First-principles data

tetragonal SrCu2O2 (strontium copper oxide) (I41/amd) | r2SCAN meta-GGA | Frohlich coupling (hole): 2.7 | Frohlich coupling (electron): 1.3
orthorhombic strontium zincate (Pnma) | r2SCAN meta-GGA | Frohlich coupling (hole): 5.5 | Frohlich coupling (electron): 1.6
rhombohedral ordered ZnSe0.5S0.5 (R3m) | r2SCAN meta-GGA | Frohlich coupling (hole): 0.90 | Frohlich coupling (electron): 0.47
triclinic ordered Hf0.875Zr0.125O2 (P1) | r2SCAN meta-GGA | Frohlich coupling (hole): 3.3 | Frohlich coupling (electron): 3.6